Simulation summary

With DFT-PBEsol, we obtain for SrFeAl2 (P21/m) a net magnetic moment of 0.00 μB per formula unit.
With r²SCAN+rVV10, we obtain for Lu3HfTe4 (Pm-3m) a total spin moment per formula unit of 0.00 μB.
With revPBE+D3, we obtain for Mn3Sn (P63/mmc) (remark: in its own antiferromagnetic order) a total spin moment of 0.00 μB per formula unit.
Calculations on Na3GdI2Br4 (C2) with r²SCAN+rVV10 yield a total spin moment of 7.0 μB/formula unit.
Calculations on hexagonal CoO with r²SCAN+U+rVV10 yield a net magnetic moment of 0.00 μB per formula unit.
With revTPSS, we obtain for MgCoNi (Imma) (remark: the magnetic order is undecided) a total spin moment per formula unit of 1.87 μB.
With optB86b-vdW, we obtain for PbO (R3) a total spin moment of 0.00 μB/formula unit.
Calculations on Ca3GeS5 (Pnma) with DFT-r2SCAN yield a net magnetic moment of 0.00 μB/formula unit.
Calculations on MnSiO3 (C2/c) with PBE+U yield a total magnetic moment of 0.00 μB per formula unit.
Calculations on Nb3S2 (I4/mmm) with optB86b-vdW yield a total magnetic moment per formula unit of 0.00 μB.
With r²SCAN+rVV10, we obtain for W2CuAl5 (P4/mmm) a magnetic moment of 0.00 μB/formula unit.
Calculations on YFePt4 (P-6m2) with DFT-r2SCAN (remark: another spin order may be lower) yield a magnetic moment of 3.46 μB per formula unit.
Calculations on NiAlSi2P4 (I-42m) with DFT-r2SCAN yield a magnetic moment of 0.00 μB/formula unit.
Calculations on Sn2S (Cmcm) with optB86b-vdW yield a magnetic moment of 0.00 μB per formula unit.
Calculations on KPbSb (P63mc) with DFT-HSE06 yield a total magnetization of 0.00 μB per formula unit.
With DFT-r2SCAN, we obtain for ScGaN2 (Pna21) a total magnetic moment of 0.00 μB/formula unit.
With HISS, we obtain for Mn9CoPt2 (P-3m1) (remark: not the ground state; doubtful: the run may have ended in a false, metastable or unconverged electronic or spin state) a total spin moment per formula unit of 11.10 μB.
With PBE0, we obtain for GdCd4O(BO3)3 (Cm) (remark: in its own antiferromagnetic order) a magnetic moment per formula unit of 0.00 μB.
With DFT-r2SCAN, we obtain for LiClO4 (Pnma) a total spin moment per formula unit of 0.00 μB.
With r²SCAN+rVV10, we obtain for Na3LaBr6 (P-31c) a net magnetic moment of 0.00 μB per formula unit.
With DFT-r2SCAN, we obtain for PdZn7Ge8As12P4 (P1) a total spin moment of 0.00 μB per formula unit.
With DFT-r2SCAN, we obtain for Nb2CoB4 (C2/m) a magnetic moment per formula unit of 0.00 μB.
With DFT-r2SCAN, we obtain for Hf7Cu10 (Cmce) a magnetic moment per formula unit of 0.00 μB.
With DFT-r2SCAN, we obtain for Li2PtAs (F-43m) a net moment of 0.00 μB/formula unit.
With r²SCAN+U, we obtain for AlTaW2O8 (P2/c) a net magnetic moment of 0.00 μB/formula unit.
Calculations on Ta7Nb2Pb2 (I4/mmm) with DFT-r2SCAN yield a total magnetization of 0.00 μB per formula unit.
With DFT-PBE, we obtain for GdRu4Si3B (P4/nmm) a magnetic moment per formula unit of 6.92 μB.
Calculations on OsCl4 (Cmmm) with r²SCAN+rVV10 yield a total magnetization of 0.00 μB per formula unit.
With DFT-r2SCAN, we obtain for Zr4RhIn (P4/mmm) a total magnetization of 0.00 μB per formula unit.
With BEEF-vdW, we obtain for FeCo5Pt4 (Amm2) (remark: another spin order may be lower) a magnetic moment of 13.06 μB per formula unit.
Calculations on La2Sc2Ru3H2 (I4/mmm) with DFT-r2SCAN yield a total spin moment per formula unit of 0.00 μB.
With DFT-PBEsol, we obtain for Li2Er8H8S9 (R-3m) (remark: 4f moments left out) a magnetic moment of 0.00 μB/formula unit.